HfIr₂Zn (Fm3̄m, No. 225); DFT (PBE); net moment per formula unit: 0.00 μB
SnW₇Si₁₆O₄₈ (C2, No. 5); r2SCAN+U (remark: the magnetic order is undecided); total moment μ_tot: 14.00 μB per formula unit
BeMnAl₂O₆ (Pmn2₁, No. 31); r2SCAN+U (remark: the magnetic order is undecided); total spin moment: 0.00 μB/formula unit
BNH₂ (Pmma, No. 51); r2SCAN+rVV10; total magnetic moment per formula unit: 0.00 μ_B
UNiOs2 (P4/mmm); DFT (r2SCAN); net moment: 0.00 μB/formula unit
BaBe8As2P4 (Immm); r2SCAN+rVV10; magnetic moment: 0.00 μB/formula unit
BiNbO4 (Pnna); DFT (r2SCAN); magnetic moment: 0.00 μB/formula unit
WTi₃O₈ (C222, No. 21); DFT-LDA (remark: another spin order may be lower); net moment: 1.23 μB/formula unit
Hf2ReZn (Fm-3m); DFT (r2SCAN); magnetic moment: 0.00 μB per formula unit
MoPt3 (Pm-3m); DFT-LDA; net magnetic moment: 0.01 μB per formula unit
Co₃Ni (I4/mmm, No. 139); DFT-LDA; magnetic moment: 5.41 μB per formula unit
Sr₃V₂O₆ (I4/mmm, No. 139); DFT (PBEsol) (remark: another spin order may be lower); magnetic moment: 2.52 μB/formula unit
MnAuCoGe (F4̄3m, No. 216); hybrid DFT (HSE06) (remark: another spin order may be lower); total spin moment per formula unit: 6.47 μB
YScCu₄ (F4̄3m, No. 216); DFT (r2SCAN); net moment: 0.00 μB/formula unit
SrPrAl₄ (F4̄3m, No. 216); BEEF-vdW (remark: 4f moments left out); total magnetic moment per formula unit: 0.00 μ_B
3R-NbS2 (R3m); optB86b-vdW; magnetic moment per formula unit: 0.00 μB
YTa₃Ru₂ (P4/mmm, No. 123); DFT (r2SCAN); net magnetic moment: 0.00 μB per formula unit
Tb₇BiO₁₂ (Pcca, No. 54); hybrid DFT (HSE06) (remark: 4f moments left out); total spin moment per formula unit: 0.00 μB
NbVB₄ (P6/mmm, No. 191); DFT (r2SCAN); total magnetic moment: 0.00 μB/formula unit
BaTaIrO6 (P312); DFT (PBEsol) (remark: another spin order may be lower); total magnetic moment per formula unit: 2.00 μB
Sc₂Ir₂B (Pmc2₁, No. 26); DFT (r2SCAN); magnetic moment per formula unit: 0.00 μB
Sr₃LaTi₄O₁₂ (Amm2, No. 38); r2SCAN+U; total magnetic moment: 1.0 μB per formula unit
FeNi3 (Fm-3m); DFT (PBEsol) (remark: another spin order may be lower); net magnetic moment: 4.36 μB/formula unit
Dy₂Pd₃ZnSi₄ (P4̄m2, No. 115); HISS (remark: another spin order may be lower); total spin moment per formula unit: 10.03 μB
Ti₁₇W₁₆B₃₂C₁₇ (P6̄m2, No. 187); DFT (r2SCAN); magnetic moment: 0.00 μB/formula unit
Fe8Co3 (C2/m); DFT (r2SCAN); magnetic moment per formula unit: 27.10 μB
MgNi₄O₈ (R3̄m, No. 166); r2SCAN+U; magnetic moment: 0.00 μB per formula unit
BaCaI₄ (P2₁2₁2₁, No. 19); HSEsol; total spin moment: 0.00 μB/formula unit
Sr₄Ni₃O₁₀ (Pbca, No. 61); DFT (r2SCAN); net moment per formula unit: 0.00 μB
Nb5CuB3 (P3m1); DFT (r2SCAN); magnetic moment per formula unit: 0.00 μB
TiAsTe₄ (Cm, No. 8); vdW-DF-cx; net moment: 0.00 μB/formula unit
Ni₁₈O₁₇(OH)₂ (R3̄m, No. 166); r2SCAN+U+rVV10; magnetic moment: 0.00 μB/formula unit